| Crystal | Space group | System | Theory | Remark | Result |
|---|---|---|---|---|---|
| orthorhombic Ba4YSbO8 | Cmmm | p-type transport | HSE06 + spin-orbit coupling | The holes are so heavy that they may hop rather than move in bands, which the calculation assumes | highest power factor over relaxation time (300 K) 7.2 ×10¹⁰ W/(m K² s); highest power factor over relaxation time (600 K) 10 ×10¹⁰ W/(m K² s); highest power factor over relaxation time (900 K) 17 ×10¹⁰ W/(m K² s) |
| monoclinic SrPb2Br6 | C2/m | - | r²SCAN+rVV10 | - | energy above hull 30 meV/atom; cohesive energy 3.37 eV/atom; density 5.22 g/cm³; formation energy with spin-orbit coupling -1.416 eV/atom |
| tetragonal Y4Mg3Ir | P4/mmm | - | DFT (r2SCAN) | metallic, and in good metals electrons carry most of the heat | bulk over shear modulus 2.13; longitudinal sound speed 4.17 km/s; transverse sound speed 2.24 km/s; mean sound speed 2.50 km/s; Debye temperature 253 K; minimum lattice thermal conductivity 0.55 W/(m K) |
| Ba8As3PCl4 | R-3m | - | r²SCAN+rVV10 | - | mean Bader charge (Ba) 1.37 e; mean Bader charge (As) -1.86 e; mean Bader charge (P) -1.90 e; mean Bader charge (Cl) -0.88 e |
| Tl2TmInBr6 | R3 | - | r²SCAN+rVV10 | - | electron mass (in the ab plane) 3.6 m_e; electron mass (along c) 0.70 m_e |
| CaPt2Si | P6222 | - | DFT (r2SCAN) | - | reflectance (450 nm) 46 %; reflectance (550 nm) 41 %; reflectance (633 nm) 43 %; reflectance (650 nm) 46 % |
| trigonal Mn4Co4Ni | P-3m1 | - | DFT (r2SCAN) | - | largest atomic moment 3.60 μB; magnetisation 2.37 T; size of the spin polarisation at Fermi level 51 % |
| tetragonal ZnBeTe2 | P-4m2 | - | G0W0 with the Wannier-Mott model (from r²SCAN) | with the binding by the Wannier-Mott model | energy of the lowest direct exciton by G0W0 and the Bethe-Salpeter equation 3.21 eV |